DFT results

PBEsol run on Cs2ZnGeTe4 in #121, same cell size and shape as Cs2ZnSnTe4 finished: lowest zone-center optical phonon frequency (negative if imaginary) = 36.38 cm-1
HSE06 run on HgZnTe2 in #115, tellurium-on-mercury antisite defect finished: (+2/+1) defect level above the top of the valence band = 0.09 eV, (+2/+1) defect level below the bottom of the conduction band = 0.88 eV, (+1/0) defect level above the top of the valence band = 0.22 eV, (+1/0) defect level below the bottom of the conduction band = 0.74 eV
r2SCAN+rVV10 run on NaIn5S8 in #166, (0001) slab finished: surface energy σ = 0.4 J/m2
HSE06 run on Lu16Zr15SnO56 in #8 finished: calculated Eg (with SOC) = 5.68 eV
r2SCAN run on Au4Ga2Sn in #65 finished: ΔHf = -0.1 eV per atom
PBEsol run on CaPbCdO2I2 in Cm finished: static dielectric constant κ = 16
r2SCAN+rVV10 with HSE06 band edges run on Ba2P2S6 in P21/c, Ba vacancy, in the growth that favours it most finished: E_form (EF at midgap) = 0.01 eV
r2SCAN run on NaTeO2Cl in P21/m finished: density-of-states mass of conduction electrons = 1.6 mₑ, effective conduction band density of states (300 K) = 5.3e+19 per cm³, energy offset of the second conduction band from the first = 1.17 eV, hole effective mass = 2.4 mₑ, valence band DOS mass = 4.0 mₑ, effective valence band density of states (300 K) = 2e+20 per cm³
r2SCAN with HSE06 band edges run on BaGeSi3O9 in P-6c2, Al on Ge's site (remark: further charges may be stable) finished: (0/-1) defect level above the top of the valence band = 1.70 eV, (0/-1) defect level below the bottom of the conduction band = 4.30 eV
r2SCAN+rVV10 and r2SCAN run on Sr4BiNTe in #107 finished: largest thickness-shear coupling k² = 7.0 %, max. e31,f (clamped film) = 0.80 C m⁻², energy-harvesting figure of merit FOM_max = 4.3 GPa
rMS-RPBEl run on Y3CoAl3Sn2 in #189 (remark: doubtful: it includes the strain energy of another functional's geometry) finished: ΔHf = -0.6 eV per atom
r2SCAN run on La5Sn2O12 in #12 finished: N_5d(EF) of La in states/(eV·La atom) = 0.038, N_4f(EF) of La in states/(eV·La atom) = 0.051, N_5s(EF) of Sn in states/(eV·Sn atom) = 0.001, N_5p(EF) of Sn in states/(eV·Sn atom) = 0.005, N_2p(EF) of O in states/(eV·O atom) = 0.74
r2SCAN run on Mg2AuGa in Fm-3m finished: V/N = 18 Å3/atom
HSE06 run on HgCd3O4 in #31 finished: Nv*K* (electrons, HSE06) = 0.9, HSE06 electron effective mass along the lightest direction = 0.12 mₑ, maximum eigenvalue of the electron effective mass tensor at the HSE06 level = 0.16 mₑ, assured Fermi surface complexity factor for electrons from HSE06 = 0.9, assured HSE06 electron DOS effective mass = 0.12 mₑ, minimum vertical separation between the two lowest conduction bands near the CBM (HSE06, up to 5 eV) = 3.46 eV
r2SCAN+rVV10 run on Ag(100) (Fm-3m) on top of BaNbO3(100) (Pm-3m) finished: work per unit area to separate the interface into two free surfaces = 1.29 J/m2, shortest interfacial contact distance = 2.52 angstrom, ΔΦ (Ag relative to BaNbO3) = 1.83 eV
r2SCAN+U run on SrCoPaO5 in #15 finished: Bader volume averaged over Sr sites = 18.0 Å3, Bader volume averaged over Co sites = 10.3 Å3, Bader volume averaged over Pa sites = 15.7 Å3, Bader volume averaged over O sites = 16.2 Å3